First-principles data

crystal & case & method & remark & result \\
\hline
amorphous HfAl2O5 & Zr on Hf's site, mean over sites & HSE06 & this method missed its lab check; a learned potential made the glass; only 1 of 6 sites gave a value & vertical CTL (0 → +1) vs. VBM -0.49 eV; vertical (Franck–Condon) 0 → +1 transition level below the CBM 6.00 eV \\
non-crystalline O60Al40 & Al-site Li, ⟨…⟩ over sites & HSE06 & this method missed its lab check; a learned potential made the glass & vertical CTL (-1 → -2) vs. VBM 3.68 eV; vertical (Franck–Condon) -1 → -2 transition level below the CBM 1.78 eV \\
non-crystalline O66.67Si33.33 & Br in an interstitial position, ⟨…⟩ over sites & HSE06 & this method missed its lab check; a learned potential made the glass; HSE06 spreads holes too much in silica & vertical CTL (+1 → 0) vs. VBM 5.01 eV; vertical (Franck–Condon) +1 → 0 transition level below the CBM 2.48 eV; vertical CTL (0 → -1) vs. VBM 5.12 eV; vertical (Franck–Condon) 0 → -1 transition level below the CBM 2.38 eV; vertical CTL (-1 → 0) vs. VBM 2.51 eV; vertical (Franck–Condon) -1 → 0 transition level below the CBM 4.99 eV \\
non-crystalline O60Y40 & holes trapped by the film itself, ⟨…⟩ over sites & HSE06 & this method missed its lab check; a learned potential made the glass & vertical CTL (+1 → 0) vs. VBM 2.74 eV; vertical (Franck–Condon) +1 → 0 transition level below the CBM 2.46 eV \\